First-principles data

compound	symmetry	method	result
Zn₅Rh₆Zr	Cmmm	r2SCAN	cell volume V 334.8 Å³; number of formula units Z 2
Sn₄In₄Ba	I4/mmm	r2SCAN+rVV10	unit cell volume (18 atoms) 527.8 Å³
ZnSnPbTe₃	I4mm	r2SCAN	cell volume V 370.3 Å³; number of formula units Z 2; volume per atom 30.86 Å³
AlGaCdSiAs₄	Pc	r2SCANh	unit cell volume (Z = 2) 371.8 Å³
AgScRb₂Cl₆	Fm-3m	HSE06	unit cell volume 1139 Å³; number of formula units Z 4
PtMoTi₂	P4/mmm	HSE06	cell volume (4 atoms) 61.98 Å³
TaIrAuNi	I-4m2	BEEF-vdW	volume of the unit cell 121.5 Å³; number of formula units Z 2; volume per atom 15.18 Å³
Pt₂HfS₂Se₄	P3m1	r2SCAN+D3(BJ)	unit cell volume 196.2 Å³; number of formula units Z 1; volume per atom 21.80 Å³